Compound & Symmetry & Functional & Result \\
\hline
NaTl2 & I4/mmm & r²SCAN & unit cell volume (Z = 2) 167.8 Å³ \\
MoN & P63/mmc & HISS & cell volume V 77.36 Å³; number of formula units Z 4 \\
Ba3Al2O6 & I4/mmm & r2SCAN+rVV10 & volume of the conventional unit cell 321.9 Å³; number of atoms in the cell 22 \\
NaLa2Zn5I2 & R-3m & r²SCAN & volume of the unit cell (hexagonal axes) 745.2 Å³; number of atoms in the cell 30 \\
MgNiP & P4/nmm & PBEsol & volume of the conventional unit cell (Z = 2) 83.30 Å³ \\
Co7Cu3 & P3m1 & EAM (force field) & unit cell volume 113.3 Å³; number of atoms in the cell 10 \\
AuCd & R-3m & PBEsol & unit-cell volume (hexagonal axes) 109.8 Å³; number of atoms in the cell 6 \\
AgCuO3 & Cc & HSE06 & unit cell volume (Z = 4) 227.6 Å³ \\
YSc2SbO7 & Cmcm & r²SCAN & volume of the conventional unit cell (Z = 4) 524.5 Å³ \\
Y2S2Te & Immm & LDA & unit cell volume (10 atoms) 280.9 Å³; volume per atom 28.09 Å³ \\
CsMnSe2 & I-4m2 & r²SCAN & volume of the unit cell 244.7 Å³; number of atoms in the cell 8 \\
La4Co12Ge & Im-3m & PBE & unit cell volume 558.6 Å³; number of atoms in the cell 34 \\
K2PdBi2 & Cmcm & r2SCAN+rVV10 & unit-cell volume 666.8 Å³; number of atoms in the cell 20; volume per atom 33.34 Å³ \\
Rb2SnCdI6 & P4/m & PET-OMat-S (machine-learned potential) & conventional cell volume (Z = 1) 447.3 Å³ \\
UAs2O6 & C2/m & r2SCAN+D3(BJ) & unit cell volume 247.8 Å³; number of formula units Z 2 \\
germanium dibromide & R-3m & r2SCAN+D4 & unit cell volume (hexagonal axes) 268.0 Å³; number of atoms in the cell 9 \\
RhB & P63/mmc & MACE-MPA-0 (machine-learned potential) & unit-cell volume 40.99 Å³; number of formula units Z 2 \\
Ca3In2 & C2/c & r²SCAN & volume of the conventional unit cell (20 atoms) 624.2 Å³ \\
indium bismuthide & P4/nmm & PBEsol & unit cell volume 116.8 Å³; number of atoms in the cell 4 \\
spinel Y2CdSe4 & Fd-3m & PET-OMat-S (machine-learned potential) & cell volume V (56 atoms) 1645 Å³; volume per atom 29.38 Å³ \\
Bi2STeH2 & P-3m1 & WC & unit cell volume 115.4 Å³; number of atoms in the cell 6; volume per atom 19.23 Å³ \\
Sr2ZrHfO6 & P4/mmm & MACE-MPA-0 (machine-learned potential) & unit cell volume (10 atoms) 144.9 Å³; volume per atom 14.49 Å³ \\
In5Al3N8 & P3m1 & PET-OMat-S (machine-learned potential) & cell volume V 223.4 Å³; number of formula units Z 1 \\
Zr2Co2Li & Immm & PET-OMat-S (machine-learned potential) & conventional cell volume (Z = 2) 157.1 Å³; volume per atom 15.71 Å³ \\